Simulation summary

We ran r2SCAN meta-GGA on HfVCr in Imma, No. 74 and found that its V-site μ_spin magnitude (incl. SOC) is 0.32 μ_B and its Cr-site μ_spin magnitude (incl. SOC) is 2.01 μ_B.
We ran r2SCAN meta-GGA on MoCrGaC in P63mc and found that its interband imaginary permittivity ε″ at 0.5 eV is 22, its interband imaginary permittivity ε″ at 0.75 eV is 32, its interband imaginary permittivity ε″ at 1 eV is 48, its interband imaginary permittivity ε″ at 1.25 eV is 40, its interband imaginary permittivity ε″ at 1.5 eV is 28 and its interband imaginary permittivity ε″ at 2 eV is 20.
When Ca2SnTe3 in Immm is calculated with DFT (PBEsol), the shear modulus (VRH average) is 24.15 GPa, the Hill Young's modulus EH is 60.89 GPa, the ν_VRH is 0.261, the longitudinal wave speed cL in a polycrystal is 3.822 km s⁻¹ and the polycrystalline transverse sound velocity is 2.175 km s⁻¹.
When rocksalt magnesium telluride is calculated with r²SCAN+rVV10, the B/G is 1.47, the longitudinal speed of sound is 4.51 km s⁻¹, the S-wave velocity VS is 2.70 km s⁻¹, the mean sound speed is 2.99 km s⁻¹, the Debye temperature θD is 300 K and the κ_min is 0.63 W/m·K.
When CsAuH4 in C2/c, No. 15 is calculated with r2SCAN meta-GGA, the energy above hull (E_hull) is 36 meV atom⁻¹, the cohesive energy of the solid is 2.43 eV/atom, the density is 4.55 g cm⁻³ and the DFT+SOC formation energy is -0.200 eV/atom.
When Ba5Ga2Si2 in Ima2 is calculated with r2SCAN meta-GGA, the spin polarization at the Fermi level is 39 %.
When TeAsBr in C2/m, No. 12 is calculated with HSE06+D3, the mean atomic volume is 28.8 A^3/atom.
We ran r2SCAN meta-GGA on Sr2AgAu3Al4 in P-4m2, No. 115 and found that its density of states at the Fermi level is 0.45 per eV per atom.
When Ti2Ru5B4 in Pbam is calculated with r2SCAN meta-GGA, the interband imaginary permittivity ε″ at 0.5 eV is 30, the interband imaginary permittivity ε″ at 0.75 eV is 21, the interband imaginary permittivity ε″ at 1 eV is 22, the interband imaginary permittivity ε″ at 1.25 eV is 21, the interband imaginary permittivity ε″ at 1.5 eV is 19 and the interband imaginary permittivity ε″ at 2 eV is 23.
When BaCo3(CO3)4 in R3, No. 146 is calculated with r²SCAN+U, the shear modulus μ is 34.4 GPa, the tensile modulus is 91.6 GPa, the Poisson coefficient is 0.33, the density is 4.17 g cm⁻³, the B is 81.4 GPa and the Ranganathan–Ostoja-Starzewski anisotropy index is 1.1.
We ran r2SCAN meta-GGA on ZrNiRuAl in F-43m, No. 216 and found that its Zr 4d projected DOS at the Fermi level (states/eV per Zr atom) is 0.50, its Ni 3d projected DOS at the Fermi level (states/eV per Ni atom) is 0.77, its Ru 4d projected DOS at the Fermi level (states/eV per Ru atom) is 0.50 and its Al 3p projected DOS at the Fermi level (states/eV per Al atom) is 0.28.
When WMn2Ga in P4/mmm is calculated with DFT (PBEsol) (remark: without LO-TO splitting), the highest Γ-point phonon frequency is 284 cm^-1.
When Y2MoO6 in I4_1/acd, No. 142 (at 300 K) is calculated with r2SCAN meta-GGA, the cubic anharmonic force as a percentage of the harmonic force at classical thermal displacements is 13, the Γ_4ph as a percentage of Γ_total for heat-carrying phonons is 11 and the wave-like tunneling share of κL in percent is 27.
We ran PET-OMat-S+D3(BJ) (machine-learned potential) on In2IBr in P-1 and found that its mean atomic volume is 39.2 A^3/atom.
When ordered Hg0.5Zn0.5Te in P-4m2, No. 115 is calculated with r²SCAN+rVV10, the E_form is -0.34 eV/atom.
We ran r2SCAN meta-GGA on Sc2YAl2N5 in R3m, No. 160 and found that its min. optical phonon freq. at Γ (imag. as negative) is 113.2 cm^-1.
When RbPdAlF6 in Pnma, No. 62 is calculated with r2SCAN meta-GGA, the C44 is 42.6 GPa, the C55 is 23.5 GPa and the C66 is 27.3 GPa.
When Sc5Zn4In in P4/mmm, No. 123 is calculated with r2SCAN meta-GGA, the density of states at the Fermi level is 0.63 per eV per atom.
We ran r²SCAN+rVV10 shifted to the HSE06 gap on Cs2Cu2Te3 in P-1, No. 2 and found that its index of refraction at 589 nm along a principal axis tilted 53° from b is 2.58, its refractive index (589 nm, 51° from c) is 2.79 and its index of refraction at 589 nm along a principal axis tilted 37° from b is 4.20.
When KCu2VSe4 in Ama2, No. 40 is calculated with r2SCAN meta-GGA, the main component Vzz of the EFG tensor at K is -0.64 ×10²¹ V/m², the EFG asymmetry parameter η at the K site is 0.11, the magnitude of e²qQ/h at the K site is 0.928 MHz, the highest-frequency K NQR line is 0.465 MHz, the main component Vzz of the EFG tensor at V is -0.69 ×10²¹ V/m² and the EFG asymmetry parameter η at the V site is 0.30.
When Ca2ScF7 in P2_1/c, No. 14 is calculated with r2SCAN meta-GGA, the shear modulus μ is 40.2 GPa, the tensile modulus is 104 GPa, the Poisson coefficient is 0.30, the density is 3.56 g cm⁻³, the B is 83.2 GPa and the Ranganathan–Ostoja-Starzewski anisotropy index is 0.14.
We ran HSE06 hybrid DFT on β-Ca3Al2N4 (110) (Ca-terminated, with N beneath, from the bulk band edges) and found that its conduction band minimum below the vacuum level is -0.14 eV.
When Gd2SnS5 in Pbam, No. 55 is calculated with r2SCAN meta-GGA, the B/G is 1.78, the longitudinal speed of sound is 4.97 km s⁻¹, the S-wave velocity VS is 2.82 km s⁻¹, the mean sound speed is 3.13 km s⁻¹, the Debye temperature θD is 337 K and the κ_min is 0.77 W/m·K.
We ran r²SCAN+U on Ba6Ni5O15 (01-12) in R32, No. 155 (terminated by O (out of BaO), with O, Ni, O, 2 Ba (out of Ba2O) and 2 O beneath) and found that its energy of occupied surface states above the valence band maximum is 0.24 eV, its energy of the lowest unoccupied surface state below the CBM is 0.60 eV and its scalar surface stress ½ Tr f (positive if tensile) is 0.8 N/m.
When MgNiZn2 in I4/mmm, No. 139 is calculated with r2SCAN meta-GGA, the number of 3d electrons per nickel atom in filled states is 9.1, the normalized first moment of the occupied Ni 3d projected density of states about EF is -1.70 eV, the number of 3d electrons per zinc atom in filled states is 10 and the normalized first moment of the occupied Zn 3d projected density of states about EF is -7.65 eV.
When Sc2MnIn in P4/mmm, No. 123 is calculated with r2SCAN meta-GGA, the Bader partial charge averaged over Sc sites is 1.30 e, the Bader partial charge averaged over Mn sites is -1.30 e and the Bader partial charge averaged over In sites is -1.31 e.
We ran r²SCAN+rVV10 with HSE06 band edges on Fd-3m ZrW2(111) on Cmc21 Si2N2O(110) (remark: this method failed a lab check: a barrier's change between two metals on one substrate) and found that its φBn is 3.30 eV and its φBp is 3.35 eV.
When pyrite-type lead dioxide (001) (10.8 Å film) is calculated with DFT (PBEsol), the surface energy γ is 0.99 J/m2.
When Dy2Ni2Al in Immm, No. 71 is calculated with r2SCAN meta-GGA, the C11 is 163 GPa, the C12 is 67.2 GPa, the C13 is 83.5 GPa, the C22 is 167 GPa, the C23 is 57.9 GPa and the C33 is 141 GPa.
We ran r²SCAN+rVV10 on KOsOBr4 in C2/m, No. 12 and found that its hole eff. mass (b direction) is 0.75 m_e, its hole eff. mass (3° from a) is 1.6 m_e and its effective mass of holes at 3° to the ab-plane normal is 18 m_e.
When InMoO4F in C2/m, No. 12 is calculated with GW (G0W0@r²SCAN), the theoretical bandgap is 6.62 eV.
When n-type conduction in double perovskite barium indium tantalate is calculated with r²SCAN + SOC, the Seebeck coefficient (1e+18 cm⁻³ doping, 300 K) is -781 uV/K, the Seebeck coefficient (1e+19 cm⁻³ doping, 300 K) is -582 uV/K, the Seebeck coefficient (1e+20 cm⁻³ doping, 300 K) is -385 uV/K and the Seebeck coefficient (1e+21 cm⁻³ doping, 300 K) is -192 uV/K.